Calculated properties

Formula & Space group & Functional & Remark & Result \\
\hline
Ta$_{6}$MoFe & #139 & DFT-r2SCAN & - & magnetic moment 0.00 μB/formula unit \\
Cr$_{2}$Ge & #157 & DFT-r2SCAN & - & total spin moment 0.00 μB per formula unit \\
MnAsO$_{4}$ & #63 & DFT-r2SCAN & the magnetic order is undecided & magnetic moment per formula unit 0.00 μB \\
Fe$_{3}$CoB$_{2}$ & #42 & DFT-PBEsol & - & net moment 5.92 μB/formula unit \\
MoCu4Be7 & P3m1 & DFT-r2SCAN & - & total magnetic moment per formula unit 0.00 μB \\
Fe$_{2}$Ni$_{2}$O & #65 & DFT-PBEsol & another spin order may be lower & magnetic moment 7.48 μB per formula unit \\
NaNiAs$_{3}$O$_{9}$ & #188 & PBE+U & - & magnetic moment per formula unit 0.00 μB \\
C14 ScFe$_{2}$ & - & DFT-PBEsol & - & net magnetic moment 2.36 μB/formula unit \\
Fe$_{5}$Pt$_{4}$Ni & #123 & DFT-HSE06 & another spin order may be lower & net moment 19.25 μB/formula unit \\
TiNi$_{8}$Ga & #83 & r2SCAN+rVV10 & the magnetic order is undecided & net moment m per formula unit 2.55 μB \\
BaPb4Cl10 & R-3m & r2SCAN+rVV10 & - & magnetic moment 0.00 μB/formula unit \\
LiNb(BO$_{3}$)$_{2}$ & #148 & r2SCANh & - & total spin moment per formula unit 0.00 μB \\
Ti2AgGa4Al & P4/mmm & DFT-r2SCAN & - & magnetic moment per formula unit 0.00 μB \\
Pb$_{2}$MnV$_{6}$O$_{18}$ & #146 & DFT-r2SCAN & another spin order may be lower & total magnetic moment 5.00 μB/formula unit \\
PbGeF$_{8}$ & #141 & DFT-r2SCAN & - & net moment per formula unit 0.00 μB \\
CdMnPI & #8 & DFT (LDA) & - & magnetic moment 0.00 μB/formula unit \\
AgCa$_{2}$YS$_{4}$ & #10 & DFT-r2SCAN & - & net magnetisation 0.00 μB per formula unit \\
AgSiBS$_{4}$ & #82 & DFT-r2SCAN & - & net magnetisation 0.00 μB per formula unit \\
Li$_{4}$InGa$_{3}$O$_{8}$ & #212 & r2SCAN+rVV10 & - & magnetic moment 0.00 μB per formula unit \\
Na$_{2}$Fe$_{3}$P$_{2}$Cl$_{2}$ & #15 & DFT-PBEsol & another spin order may be lower & net magnetic moment 5.99 μB/formula unit \\
DyNiGa & #62 & DFT-PBE & 4f moments left out & net magnetisation 0.00 μB per formula unit \\
KCr2Mn6O16 & P-1 & PBE+U & another spin order may be lower & total spin moment per formula unit 23.0 μB \\
SbAsS$_{3}$ & #2 & DFT-r2SCAN & - & net moment 0.00 μB/formula unit \\
Ni2Au & P-3m1 & DFT (LDA) & another spin order may be lower & total magnetic moment 1.05 μB per formula unit \\
Na$_{3}$MgCo$_{2}$F$_{9}$ & #123 & DFT-r2SCAN & - & total spin moment 0.00 μB/formula unit \\
Ni$_{3}$Fe & #12 & DFT-PBE & - & total magnetic moment 4.57 μB per formula unit \\
MnTaGaC & P-3m1 & PBEsol+SOC & - & total spin moment 2.22 μB per formula unit \\
Ta$_{3}$Ni$_{2}$Ga & #63 & DFT-r2SCAN & - & net moment per formula unit 0.00 μB \\
LiAlS$_{2}$ & #26 & DFT-r2SCAN & - & net magnetic moment 0.00 μB/formula unit \\
Li$_{10}$Lu$_{10}$O$_{19}$ & #11 & DFT-r2SCAN & - & total spin moment 0.00 μB/formula unit \\
ZrSnO$_{3}$ & #148 & r2SCAN+rVV10 & - & total spin moment 0.00 μB per formula unit \\
PbTeO$_{3}$ & #161 & DFT-r2SCAN & - & total spin moment per formula unit 0.00 μB \\